Simulation summary

Within r²SCAN, MgPdF6 [P-31c] is found to have a shear modulus of 33.9 GPa, a Young's modulus of 82.7 GPa, a Poisson ratio of 0.22, a density of 4.33 g/cm³, a hydrostatic bulk modulus of 48.1 GPa and a universal anisotropy index of 0.63. In the lab, MgPdF6 (LiSbF6 type, R-3) shows a density of 4.21 g/cm³ (X-ray). HfZrTi2N4 [P2/m] was studied in r²SCAN, where its mean Bader basin volume (Hf) equals 10.6 Å³, its mean Bader basin volume (Zr) equals 10.9 Å³, its mean Bader basin volume (Ti) equals 8.2 Å³ and its mean Bader basin volume (N) equals 11.9 Å³. amorphous Co69B19W12 was studied in r²SCAN (remark: a learned potential made the glass), where its density equals 10.333 g/cm³, its mean coordination equals 12.09, its mean bond length equals 2.450 Å and its formation energy equals 0.092 eV/atom. amorphous ZrO2-Y2O3 (25 mol% Y2O3, balance ZrO2) was studied in r2SCAN+rVV10 (remark: a learned potential made the glass), where its mean Born charge (O) equals -2.52 e, its mean Born charge (Y) equals 3.88 e and its mean Born charge (Zr) equals 4.97 e.